Computed values

According to r2SCAN, AlPd9Ti2 [P4/mmm, No. 123] has a number of electrons in occupied 3d states per Ti atom of 2.6, an EF-referenced center of mass of the occupied Ti 3d partial DOS of -2.52 eV, a number of electrons in occupied 4d states per Pd atom of 9.3, an EF-referenced center of mass of the occupied Pd 4d partial DOS of -3.06 eV, a number of electrons in occupied 3p states per Al atom of 1.9 and an EF-referenced center of mass of the occupied Al 3p partial DOS of -3.96 eV. At the PBEsol level, a (10-10) film of Fe3Al (about 9 Å thick ({10-10} on the underlying hexagonal axes)) shows a magnetic moment per atom of 1.53 Bohr magnetons per atom. At the r2SCAN level, Hf3NPd [Cmcm, No. 63] shows a free-carrier plasma energy without interband screening of 3.32 eV, a smallest principal Drude plasma energy ħω_p of 2.85 eV, a lowest bulk plasmon energy of 15.62 eV, a plasmonic FOM (−Re ε/Im ε) at 633 nm of 0.01, a percentage of solar radiation absorbed by an opaque slab of 46 % and a T_lum (film thickness 10 nm) of 26 %. At the r2SCAN level, IrLaMgSi2 [I-4m2, No. 119] shows a Mg quadrupolar coupling constant CQ (absolute value) of 1.49 MHz, a highest nuclear quadrupole resonance frequency of magnesium of 0.446 MHz and a zz component of the Si electric-field-gradient tensor in its principal axis system of -2.15 ×10²¹ V/m². According to HISS, ordered Mg0.2Cd0.8Se [R3m, No. 160] has a softest optical mode frequency at q = 0 (negative if unstable) of 26.77 cm-1. According to r2SCAN+U, CrMnO6Sc2 [P21/c, No. 14] (at T = 600 K) has a κL along a of 4.2 W/mK, a lattice thermal conductivity κl in the b direction of 5.1 W/mK and a LTC along the c-axis of 3.1 W/mK. According to r2SCAN+rVV10, Bi2Ca2Mg [Ibam, No. 72] has an electron DOS mass mde of 0.65 m₀, an effective density of states in the conduction band at 300 K of 1.3e+19 per cm³, an energy of the next conduction band above the lowest one of 0.20 eV, an effective hole mass of 0.44 m₀, a hole density-of-states effective mass of 0.51 m₀ and an effective valence band density of states (300 K) of 9.2e+18 per cm³. According to r2SCAN, PbFCl-type FNdSe (at T = 300 K) has a frequency at 50% cumulative lattice thermal conductivity of 68 cm-1 and a frequency at 90% cumulative lattice thermal conductivity of 161 cm-1. At the r2SCAN level, Ir7Si6Y4 [Im-3m, No. 229] shows a R at λ = 450 nm of 51 %, a R at λ = 550 nm of 49 %, a R at λ = 633 nm of 44 % and a R at λ = 650 nm of 44 %. At the PBEsol level, In5ZnZr4 [P4/mmm, No. 123] (in the unit cell of MgZr4In5) shows a DOS within ~0.2 eV of EF of 0.601 states/eV per atom. According to r2SCAN, Ag2Al10La [Fmmm, No. 69] has a zz component of the La electric-field-gradient tensor in its principal axis system of 1.11 ×10²¹ V/m², an EFG asymmetry parameter η at the La site of 0.93, a La quadrupolar coupling constant CQ (absolute value) of 5.53 MHz, a highest nuclear quadrupole resonance frequency of lanthanum of 1.07 MHz, a zz component of the Ag electric-field-gradient tensor in its principal axis system of -3.78 ×10²¹ V/m² and an EFG asymmetry parameter η at the Ag site of 0.39. At the r2SCAN with HSE06 band edges level, a calcium vacancy (VCa) in tilasite (AsCaFMgO4) (in the growth regime where the defect forms most readily) shows an E_form at the VBM (q = -1) of 5.30 eV and an E_form at the VBM (q = -2) of 7.63 eV. At the r2SCAN level, Ba2KO15P5 [Pc, No. 7] shows a ΔE_hull of 6 meV atom⁻¹, an E_coh of 5.47 eV per atom and a ρ_calc of 3.43 g/cm³. At the PBEsol level, IrTe2Tl [P-3m1, No. 164] shows a softest optical mode frequency at q = 0 (negative if unstable) of 36.27 cm-1. At the r2SCAN level, FeGeRuV [F-43m, No. 216] shows a color coordinate L* of 79, an a* (CIELAB colour) of 2, a color parameter b* of -1 and a C*ab of 2. At the HSE06 level, the carbon–calcium complex (CGa–CaGa) in wurtzite gallium nitride shows a donor level (0/+) above Ev of 0.82 eV and a donor level (0/+) below Ec of 2.38 eV.